Calculated properties

CaNiSi3 (I4mm, #107); r2SCAN meta-GGA; energy above hull 13 meV/atom; cohesive energy 4.64 eV/atom; states at Fermi level 0.27 per eV per atom; unenhanced Sommerfeld coefficient 3.20 mJ/(mol K²); density 3.82 g/cm³
AuSb3Se3 (P2_1/m, #11); r²SCAN+rVV10; energy above hull 62 meV/atom; cohesive energy 3.06 eV/atom; states at Fermi level 0.31 per eV per atom; unenhanced Sommerfeld coefficient 5.18 mJ/(mol K²); density 7.27 g/cm³; formation energy with spin-orbit coupling -0.155 eV/atom
La2Pd3CuSb4 (P-4m2); r2SCAN meta-GGA; energy above hull 20 meV/atom; cohesive energy 4.29 eV/atom; states at Fermi level 0.33 per eV per atom; unenhanced Sommerfeld coefficient 7.8 mJ/(mol K²); density 8.38 g/cm³; formation energy with spin-orbit coupling -0.859 eV/atom
EuGdAuTe3 (P2_1/m, #11); r²SCAN+rVV10; energy above hull 5 meV/atom; cohesive energy 4.35 eV/atom; states at Fermi level 0.17 per eV per atom; unenhanced Sommerfeld coefficient 2.46 mJ/(mol K²); density 8.13 g/cm³; formation energy with spin-orbit coupling -1.343 eV/atom
amorphous W58Al21Zr21; r2SCAN meta-GGA (remark: a learned potential made the glass); states at Fermi level 0.66 per eV per atom; bare Sommerfeld coefficient 1.8 ×10⁻⁴ k_B/K per atom
Rb2PtNpO6 (I4/mmm, #139); r2SCAN meta-GGA; energy above hull 91 meV/atom; cohesive energy 4.85 eV/atom; states at Fermi level 0.23 per eV per atom; unenhanced Sommerfeld coefficient 5.3 mJ/(mol K²); density 6.88 g/cm³; formation energy with spin-orbit coupling -2.036 eV/atom
Mg2YFe2 (I4/mmm, #139); PBEsol+DMFT; electronic heat capacity coefficient γ 131.80 mJ/(mol K²)
Mn2Ge (Pnma); r2SCAN meta-GGA; energy above hull 13 meV/atom; cohesive energy 3.61 eV/atom; states at Fermi level 0.61 per eV per atom; unenhanced Sommerfeld coefficient 4.32 mJ/(mol K²); density 6.74 g/cm³